First-principles data

HSE06+D3 predicts that AgAu3I4 [#12] has a total spin moment of 0.00 μB/formula unit.
PBE predicts that Mn6IrPtN2 [P4/mmm] (remark: doubtful; another spin order may be lower) has a total spin moment of 13.21 μB/formula unit.
r2SCAN predicts that nickel oxide (NiO) [#225] (remark: in its own antiferromagnetic order) has a total spin moment of 0.00 μB/formula unit.
r2SCAN+U predicts that Ti3Ru2Ir3Si2O20 [#35] (remark: the magnetic order is undecided) has a total spin moment of 2.34 μB/formula unit.
r2SCAN gives enargite-type copper thiophosphate a total spin moment of 0.00 μB/formula unit.
r2SCAN+rVV10 gives NaZn2InS4 [#166] a total spin moment of 0.00 μB/formula unit.
r2SCAN gives Mn3FeGe3 [#6] a total spin moment of 11.82 μB/formula unit.
r2SCAN predicts that RbCr(C2O4)2·2H2O [#12] has a total spin moment of 0.00 μB/formula unit.
r2SCAN+rVV10 gives VSe4 [#15] a total spin moment of 0.00 μB/formula unit.
r2SCAN gives Ti2Cu3Ga [#123] (remark: another spin order may be lower) a total spin moment of 1.52 μB/formula unit.
PBEsol gives Hf12Pb5B6Bi4 [P-62m] a total spin moment of 0.00 μB/formula unit.
PBEsol gives Ti3W4B8 [#105] a total spin moment of 0.00 μB/formula unit.